Calculated properties

| compound | space group | theory | result |
|---|---|---|---|
| AgYSi | P2_1/m, #11 | r2SCAN | mean Bader basin volume (Y) 15.7 Å³; mean Bader basin volume (Ag) 20.8 Å³; mean Bader basin volume (Si) 23.4 Å³ |
| In2CaSe4 | Cmcm, #63 | r²SCAN+rVV10 | mean Bader basin volume (Ca) 14.1 Å³; mean Bader basin volume (In) 16.9 Å³; mean Bader basin volume (Se) 31.2 Å³ |